DFT-PBEsol run on tetragonal GeS2 in P42/mnm finished: unit-cell volume = 117.0 Å³, number of formula units Z = 2
BEEF-vdW run on TlCu3S2 in C2/m finished: unit-cell volume = 459.6 Å³, number of formula units Z = 4
DFT-r2SCAN run on Ca3Pt2Cu in Pnma finished: unit-cell volume (24 atoms) = 549.8 Å³
DFT-PBEsol run on tetragonal AlIn2Ga5As8 in I-4m2 finished: unit-cell volume = 767.5 Å³, number of atoms in the cell = 32